Computed values

Q: What does r2SCAN+rVV10 give for FeNb2Se10Ta (Pm, monoclinic)?
A: The mean Bader atomic volume of iron is 11.2 Å3, the mean Bader atomic volume of tantalum is 13.3 Å3, the mean Bader atomic volume of niobium is 12.8 Å3 and the mean Bader atomic volume of selenium is 25.9 Å3.

Task: estimate the r2SCAN+U result for σ-Ni2O7P2 (at 300 K).
Answer: 50% quantile of the κ_L-weighted phonon frequency distribution for a 100 nm grain size 82 1/cm and 90% quantile of the κ_L-weighted phonon frequency distribution for a 100 nm grain size 237 1/cm

Q: What does r2SCAN meta-GGA give for Ga5La3O14Zr (P321, trigonal) (at 300 K)?
A: The force from third-order IFCs as % of that from second-order IFCs at classical thermal displacements is 16, the 4ph percentage of the scattering rate of heat-carrying modes is 17 and the 100 × κ_C/(κ_P + κ_C) is 39.

Task: estimate the r2SCAN meta-GGA result for AcNiZn2 (Cmcm, orthorhombic).
Answer: unscreened Drude ħω_p 4.13 eV, lowest unscreened intraband plasma energy over electric-field directions 3.05 eV, ħω of the lowest plasmon 11.30 eV, Q_LSP (−ε′/ε″) at 633 nm 0.23, α_s (opaque sample) 37 % and T_lum (film thickness 10 nm) 23 %

Task: estimate the HSE06 hybrid DFT result for Er2O2S (P-3m1, trigonal) (remark: 4f moments left out).
Answer: net magnetic moment μ 0.00 μB per atom

Task: estimate the r2SCAN+rVV10 result for C5H13KN2O9P2 (P-1, triclinic).
Answer: in-plane m_e* 2.0 m0, electron density-of-states effective mass 3.4 m0, N_c at room temperature 1.6e+20 per cm³, E_CB2 − E_CB1 0.62 eV, effective mass of a hole (m*_h) 7.3 m0 and in-plane hole effective mass 5.3 m0

Q: What does r2SCAN meta-GGA give for La3In5O12 (Ia-3d)?
A: The separation between the STH level and the top of the valence band is 1.69 eV, the energy gain upon hole self-trapping is 0.44 eV and the STH level depth on oxygen is 1.69 eV.

Q: What does r2SCAN meta-GGA give for inverse Heusler GaMn2Ni (F-43m, cubic)?
A: The distance between the nearest manganese and gallium atoms is 2.56 Å, the nearest-neighbour Mn–Mn distance is 2.56 Å and the distance between the nearest manganese and nickel atoms is 2.56 Å.

Q: What does HSE06 hybrid DFT give for HfRh9V2 (P-3m1, trigonal) (+0.8% biaxial strain in the (0001) plane)?
A: The electronic DOS in a window of about ±0.4 eV centered on the Fermi energy is 0.438 states/eV per atom, the total energy per atom referenced to zero strain is 3.154 meV/atom and the ⟨σ_∥⟩ (tension positive) is 4.578 GPa.

Task: estimate the r2SCAN+rVV10 result for Mo3N5SiSn (P-3, trigonal).
Answer: net magnetic moment μ 0.00 μB per atom

Q: What does r2SCAN+rVV10 give for Fm-3m BaF2(111) on P41212 TeO2(110)?
A: The ideal work of separation (W_sep) is 0.308 J/m2, the minimum interfacial distance is 2.51 Å and the interface dipole barrier is -0.172 eV.

Q: What does HSE06+SOC give for free carriers (electrons) in CuLiO (I4/mmm, tetragonal)?
A: The Seebeck coefficient at 900 K and a carrier concentration of 1e+18 cm⁻³ is -631 μV K⁻¹, the Seebeck coefficient at 900 K and a carrier concentration of 1e+19 cm⁻³ is -434 μV K⁻¹, the Seebeck coefficient at 900 K and a carrier concentration of 1e+20 cm⁻³ is -241 μV K⁻¹ and the Seebeck coefficient at 900 K and a carrier concentration of 1e+21 cm⁻³ is -86 μV K⁻¹.

Q: What does r2SCAN shifted to the HSE06 gap give for K2O6PaSb (P4/mmm, tetragonal)?
A: The E_onset (direct absorption, α = 1/μm) is 4.76 eV, the calculated optical absorption onset relative to E_g is 0.76 eV, the E_onset (direct absorption, α = 10/μm) is 4.88 eV, the coefficient of direct absorption for 589 nm light is 0.00 per μm and the ideal solar cell efficiency η (thickness L = 0.5 μm, direct absorption) is 0.0 %.

Q: What does r2SCAN+rVV10 with HSE06 band edges give for Bi-site Pb in BiITe (P2_1/m, monoclinic) (in equilibrium with the phases into which the crystal would decompose) (remark: further charges may be stable)?
A: The formation energy (E_F = E_g/2) is 0.53 eV.

Q: What does r2SCAN meta-GGA give for BaCe2N5Np (Immm, orthorhombic)?
A: The distance between the nearest neptunium and nitrogen atoms is 2.07 Å, the distance between the nearest cerium and nitrogen atoms is 2.29 Å and the distance between the nearest barium and nitrogen atoms is 3.08 Å.

Q: What does r2SCAN meta-GGA give for Ca2NiRhGe2 (P-4m2)?
A: The mean atomic volume is 19.7 Å^3/atom.